Calculations on Sc4Ti3O12 in P-1 with r2SCAN yield a mass per unit volume of 4.20 g/cc and an atomisation energy per atom of 6.99 eV atom⁻¹.
With r2SCAN, we obtain for Ag2Cl2F in Cc, no. 9 an Ag 4d PDOS per atom integrated over occupied states of 9.7, an Ag 4d-band center vs. E_F (occupied states) of -2.56 eV, a Cl 3p PDOS per atom integrated over occupied states of 5.5, a Cl 3p-band center vs. E_F (occupied states) of -3.15 eV, a F 2p PDOS per atom integrated over occupied states of 5.7 and a F 2p-band center vs. E_F (occupied states) of -3.14 eV.
With r2SCAN+rVV10, we obtain for barium lanthanum chloride (BaLaCl5) in C2/c, no. 15 a stiffness coefficient c46 of 4.9 GPa.
With r2SCAN, we obtain for intermetallic Ti2TaZn2 in I4/mmm, no. 139 a mass per unit volume of 8.42 g/cc.
With r2SCAN, we obtain for barium lanthanum palladium boride (BaLaPd8B2) in P6/mmm, no. 191 an average volume of barium atoms by Bader partitioning of 23.9 Å³, an average volume of lanthanum atoms by Bader partitioning of 19.9 Å³, an average volume of palladium atoms by Bader partitioning of 18.1 Å³ and an average volume of boron atoms by Bader partitioning of 7.3 Å³.
With r2SCAN, we obtain for Ba14SrPd in Amm2 a Ba 5p PDOS per atom integrated over occupied states of 6.0, a Ba 5p-band center vs. E_F (occupied states) of -14.75 eV, a Pd 4d PDOS per atom integrated over occupied states of 9.7 and a Pd 4d-band center vs. E_F (occupied states) of -2.60 eV.
Calculations on scandium telluride (Sc2Te3) in P-31c, no. 163 with HSE06 with spin–orbit coupling yield an intrinsic Seebeck coefficient at 300 K with DOS scattering of 891 μV/K, an intrinsic Seebeck coefficient at 600 K with DOS scattering of 450 μV/K and an intrinsic Seebeck coefficient at 900 K with DOS scattering of 306 μV/K.
With r2SCAN+D3(BJ), we obtain for GeAlSbSe in P3m1 a minimum optical phonon frequency ω_min at the Γ point (imaginary modes negative) of 55.55 cm^-1.
Calculations on scandium zirconium antimonide (Sc3ZrSb4) in Cmmm, no. 65 with r2SCAN+rVV10 yield a principal EFG component V_zz at the Zr site of 0.82 ×10²¹ V/m², a (V_xx − V_yy)/V_zz at the Zr site of 0.21, an abs(C_Q) for Zr of 3.49 MHz and a highest-frequency Zr NQR line of 1.04 MHz.
With r2SCAN+rVV10, we obtain for 73.7HfO2-21.1ZrO2-5.3Al2O3 glass (mol%) (remark: a learned potential made the glass) a phonon heat capacity C_v(100 K) in the harmonic approximation of 0.125 J/g·K, a phonon heat capacity C_v(150 K) in the harmonic approximation of 0.190 J/g·K, a phonon heat capacity C_v(200 K) in the harmonic approximation of 0.242 J/g·K, a phonon heat capacity C_v(250 K) in the harmonic approximation of 0.281 J/g·K, a phonon heat capacity C_v(300 K) in the harmonic approximation of 0.310 J/g·K and a phonon heat capacity C_v(400 K) in the harmonic approximation of 0.347 J/g·K.
With HSE06, we obtain for intermetallic Ir2PtNi in Pmm2, no. 25 a computed band-gap energy of 0.0 eV.
With r2SCAN, we obtain for the silicon (001)/pentatitanium trisilicide interface, with interfacial Pd an interfacial energy of 0.60 J/m^2.
With r2SCAN+rVV10 with HSE06 band edges, we obtain for the point defect Fe_Al in strontium aluminum selenide (SrAl2Se4) in Cccm, no. 66 (under the most favorable growth conditions for the defect) an E_form (E_F at midgap) of 0.33 eV.
With r2SCAN shifted to the HSE06 gap, we obtain for Nd6CdSi2S14 in P3 (remark: 4f levels left out) a direct absorption onset at α = 1 μm⁻¹ of 3.26 eV, a computed absorption onset energy minus bandgap of 0.56 eV, a direct absorption onset at α = 10 μm⁻¹ of 3.61 eV, a coefficient of direct absorption for 589 nm light of 0.00 per μm and an ideal solar cell efficiency η (thickness L = 0.5 μm, direct absorption) of 4.2 %.
Calculations on lanthanum scandium sulfide (LaSc3S6) in P21/m, no. 11 (calculated at 300 K) with r2SCAN yield a median group velocity v_g of the heat carriers in the direction of maximum thermal conductivity of 1.9 km s⁻¹ and a median heat-carrier lifetime in the most thermally conductive direction of 5.1 ps.
With r2SCAN, we obtain for Gd3LuGe4O14 in R-3m, no. 166 (remark: without LO-TO splitting) a top zone-centre optical mode of 742 cm^-1.
Calculations on niobium aluminum carbide (Nb5AlC2) in P-6m2, no. 187 with SCAN yield an average DOS within approximately ±0.2 eV of the Fermi level of 0.570 states/eV per atom.
Calculations on La6Au2CN in P21/c, no. 14 with r2SCAN yield a density of states at the Fermi level with spin-orbit coupling of 0.75 per eV per atom.
With r2SCAN, we obtain for intermetallic Sr2Zn3Sn6 in Cmcm, no. 63 a magnetic moment of 0.0 Bohr magnetons per atom.
Calculations on Si3C in Imm2 (-4.5% biaxial strain in the (001) plane, other dimensions held) with r2SCAN yield an average DOS within approximately ±0.2 eV of the Fermi level of 0.171 states/eV per atom, a strain energy per atom of 54.45 meV per atom and an average in-plane stress (tensile positive) of -13.64 GPa.
With r2SCAN, we obtain for USiPO in Pmc21, no. 26 a computed smallest direct gap of 0.12 eV and a computed band gap in the presence of spin-orbit coupling of 0.06 eV.
With r2SCAN, we obtain for calcium yttrium scandium selenide (CaYSc2Se4) in P2/m, no. 10 (remark: metallic, and in good metals electrons carry most of the heat) a bulk/shear modulus ratio of 1.73, a P-wave velocity V_P of 5.24 km s⁻¹, a transverse acoustic velocity of 2.99 km s⁻¹, a Debye sound velocity v_D of 3.32 km s⁻¹, a θ_Debye of 351 K and a minimum lattice thermal conductivity of 0.79 W/m·K.
With r2SCAN, we obtain for BaW30Al4Ge2B32 in Cmmm, no. 65 a surface energy of the most stable facet and termination of 0.61 J/m^2 and a work function ϕ of the energetically favoured termination of the easiest-to-form crystal face of 1.45 eV.
Calculations on potassium cadmium neptunium oxide (K2CdNp3O12) in P-1, no. 2 with r2SCAN+U yield a nearest-neighbour bond length d(Np–O) of 1.86 Å, a nearest-neighbour bond length d(Cd–O) of 2.23 Å and a nearest-neighbour bond length d(K–O) of 2.81 Å.
Calculations on the point defect N_O in delta-SrSiO3 (on the 2i (0.44, 0.69, 0.86) site) with r2SCAN with HSE06 band edges yield a free-to-bound emission linewidth at 300 K (electron capture in charge state 0) of 0.82 eV.
With r2SCAN, we obtain for vanadium ruthenium arsenide (V5Ru6As) in Immm, no. 71 (remark: metallic, and in good metals electrons carry most of the heat) a bulk/shear modulus ratio of 2.33, a P-wave velocity V_P of 6.44 km s⁻¹, a transverse acoustic velocity of 3.36 km s⁻¹, a Debye sound velocity v_D of 3.76 km s⁻¹, a θ_Debye of 471 K and a minimum lattice thermal conductivity of 1.3 W/m·K.
Calculations on strontium tin telluride (Sr4SnTe5) in I4, no. 79 (calculated at 300 K) with r2SCAN+rVV10 yield a frequency at 50% cumulative lattice thermal conductivity of 40 cm^-1 and a frequency at 90% cumulative lattice thermal conductivity of 95 cm^-1.
With HSE06, we obtain for Ge3N2O3 in Cmcm, no. 63 (remark: doubtful) a directionally averaged hole effective mass (harmonic mean) of 0.921 m_e.
Calculations on silver nickel fluoride (Ag3Ni2F7) in I4/mmm, no. 139 with r2SCAN+U (remark: has imaginary modes) yield a phonon ω_min (imaginary modes negative) of -116 cm^-1, a maximum phonon frequency of 569 cm^-1 and a frequency of the highest longitudinal optical (LO) mode at the Γ point of 549 cm^-1.
Calculations on In4NP3 in P-4m2, no. 115 with GW (G₀W₀@r2SCAN) yield a computed band-gap energy of 0.5 eV.
With HSE06, we obtain for the point defect Si_As in RhSbAs in P21/c, no. 14 a (0/-1) defect level above the top of the valence band of 0.00 eV and a (0/-1) defect level below the bottom of the conduction band of 0.59 eV.
Calculations on yttrium copper oxide (YCuO3) in Pnma, no. 62 with r2SCAN shifted to the HSE06 gap yield a computed absorption onset energy minus bandgap of 0.20 eV, a direct absorption onset at α = 10 μm⁻¹ of 2.02 eV, a coefficient of direct absorption for 589 nm light of 14 per μm and an ideal solar cell efficiency η (thickness L = 0.5 μm, direct absorption) of 24.0 %.